Simulation summary

DFT-LDA predicts that Co2Hf3Ge4 (C2/m) has a calculated band-gap energy of 0.00 eV.
r²SCAN predicts that NaBa4Bi3O12 (Im-3m) has a bulk modulus B of 103 GPa.
r²SCAN predicts that Pd6Zn5Si (Immm) has a resistivity × MFP, worst axis of 15.5 ×10⁻¹⁶ Ω m².
r²SCAN gives ZnPb2Sn2Te5 (Imm2) a lowest zone-center optical phonon frequency (negative if imaginary) of -99.95 cm^-1.